Simulation summary

ordered Ba$_{0.5}$Sr$_{0.25}$Ca$_{0.25}$S (space group P2/m, monoclinic)
functional: DFT (LDA)
cell volume V: 219.0 Å³
number of atoms in the cell: 8

Tl$_3$InH$_4$S$_4$ (space group P1, triclinic)
functional: r2SCAN+D3(BJ)
cell volume V (Z = 1): 279.3 Å³
volume per atom: 23.27 Å³

Gd$_2$CF$_2$ (space group P-3m1, trigonal)
functional: DFT-r2SCAN
cell volume V: 77.25 Å³
number of formula units Z: 1

MgMnB$_4$ (space group Cmmm, orthorhombic)
functional: DFT-r2SCAN
cell volume V (24 atoms): 208.8 Å³

Ti$_2$TaNb$_3$ (space group P-1, triclinic)
functional: DFT-r2SCAN
cell volume V: 212.3 Å³
number of formula units Z: 2

Co$_4$TlGaO$_7$ (space group P6$_3$/mmc, hexagonal)
functional: PBE+U
cell volume V (26 atoms): 326.8 Å³

RbAu$_4$Ga$_6$ (space group P-6m2, hexagonal)
functional: PET-OMat-S (machine-learned potential)
cell volume V (Z = 1): 224.5 Å³
volume per atom: 20.41 Å³

FePdP (space group P4/nmm, tetragonal)
functional: rev-vdW-DF2
remark: doubtful
cell volume V (Z = 2): 76.16 Å³

Cs$_2$HgO$_2$ (space group I4/mmm, tetragonal)
functional: DFT-r2SCAN
cell volume V: 284.0 Å³
number of atoms in the cell: 10

Pt10InPb (space group Pmmm)
functional: DFT-r2SCAN
cell volume V (12 atoms): 194.5 Å³

Sr$_6$PtZn$_2$ (space group P2$_1$/c, monoclinic)
functional: DFT-r2SCAN
cell volume V: 712.8 Å³
number of formula units Z: 2

Sb$_4$Te$_3$ (space group R-3m, rhombohedral)
functional: r2SCAN+rVV10
cell volume V (hexagonal axes): 1352 Å³
number of atoms in the cell: 42

Hf$_4$N (space group C2/m, monoclinic)
functional: DFT-r2SCAN
cell volume V (10 atoms): 183.7 Å³

Cd$_5$ZnS$_2$Te$_4$ (space group Cm, monoclinic)
functional: Stillinger-Weber (force field)
cell volume V: 713.5 Å³
number of atoms in the cell: 24
volume per atom: 29.73 Å³

Fe$_7$AlB$_6$ (space group Amm2, orthorhombic)
functional: DFT-r2SCAN
cell volume V: 245.0 Å³
number of atoms in the cell: 28

SrMnNiGe$_2$ (space group C2, monoclinic)
functional: r2SCAN+rVV10
cell volume V: 565.1 Å³
number of formula units Z: 6

Co$_4$ZnAl$_3$ (space group Im-3m, cubic)
functional: DFT-r2SCAN
cell volume V: 180.5 Å³
number of formula units Z: 2

ordered LaRuIrAs$_{0.5}$P$_{1.5}$ (space group C2, monoclinic)
functional: HISS
cell volume V (20 atoms): 358.2 Å³

AlYAu$_2$ (space group Fm-3m, cubic)
functional: DFT-r2SCAN
cell volume V: 313.8 Å³
number of atoms in the cell: 16
volume per atom: 19.61 Å³

Ni$_{11}$Ge$_2$Te$_4$ (space group P4mm, tetragonal)
functional: r2SCAN+rVV10
cell volume V (17 atoms): 255.9 Å³

LiBeN (space group R3m, rhombohedral)
functional: r2SCAN+rVV10
cell volume V (hexagonal axes): 72.54 Å³
number of atoms in the cell: 9

Zr$_3$Se$_4$Te$_2$ (space group P3m1, trigonal)
functional: optPBE-vdW
cell volume V: 255.8 Å³
number of atoms in the cell: 9
volume per atom: 28.42 Å³

InGa$_2$Sb$_3$ (space group I-4m2, tetragonal)
functional: DFT-r2SCAN
cell volume V (Z = 2): 371.2 Å³
volume per atom: 30.93 Å³

cyanospinel K$_2$Zn(CN)$_4$
functional: r2SCAN0
cell volume V: 1958 Å³
number of atoms in the cell: 88
volume per atom: 22.25 Å³